Computed values

Compound & Symmetry & Method & Θ$_D$ (elastic) [K] \\
\hline
MoFeSe$_4$ & P2/c & DFT-PBEsol & 411.2 \\
SnCdK$_2$Br$_6$ & R3 & DFT-PBEsol & 136.3 \\
FeLiBr$_4$ & I$\bar{4}$ & DFT-PBEsol & 101.9 \\
CdSSe$_2$ & C2/m & SevenNet-0 (machine-learned potential) & 166.6 \\
HgHfI6 & R-3 & DFT-PBEsol & 101.5 \\
Ca$_7$SrN$_4$H$_4$ & R3m & DFT-r2SCAN & 506.9 \\
NiRuMo$_2$ & Cmmm & MACE-MPA-0 (machine-learned potential) & 412.9 \\
TiLi$_2$Se$_3$ & Imm2 & DFT-PBEsol & 166.7 \\
Al$_4$Ga$_2$N$_3$P$_3$ & Cm & PET-MAD-S 1.6 (machine-learned potential) & 601.0 \\
Fe$_2$TlNaSe$_4$ & C2 & DFT-PBEsol & 126.9 \\